First-principles data

MoCl$_3$ in Pm$\bar{3}$m was studied in LAK, where its unit cell volume equals 113.5 Å³ and its number of atoms in the cell equals 4.
KLiSO in P3m1 was studied in SevenNet-0 (machine-learned potential), where its volume of the conventional unit cell equals 173.7 Å³ and its number of atoms in the cell equals 8.